Calculated properties

formula, space group, method, result
orthorhombic Al2Pt3Pd3, #47, r2SCAN meta-GGA, cell volume V (Z = 1) 116.8 Å³
orthorhombic RuZr2Si2, #71, PET-OMAD-S (machine-learned potential), cell volume V (Z = 2) 164.4 Å³
orthorhombic RhPt2ZnO6, #65, r2SCAN meta-GGA, cell volume V (20 atoms) 222.0 Å³
monoclinic Sn2Si7Ge, #8, DFT (PBEsol), cell volume V 456.0 Å³; number of formula units Z 2
rutile (titanium(IV) oxide), -, DFT (PBE), cell volume V 63.91 Å³; number of formula units Z 2
tetragonal Ga2Fe4VTa, #139, DFT (PBEsol), cell volume V 191.0 Å³; number of atoms in the cell 16; volume per atom 11.93 Å³
hexagonal LiKS, #194, HSE06 hybrid DFT, cell volume V 136.7 Å³; number of formula units Z 2; volume per atom 22.78 Å³
InI, Cmcm, optB86b-vdW, cell volume V (Z = 4) 291.9 Å³